When Ca2IrIn8 (P4/mmm) is calculated with DFT-r2SCAN, the volume of the unit cell (Z = 1) is 265.6 Å³.
We ran PET-OMAD-S+D3(BJ) (machine-learned potential) on ZnGeN2 (R3m) and found that its unit cell volume (hexagonal axes) is 135.3 Å³, its number of formula units Z is 3 and its volume per atom is 11.27 Å³.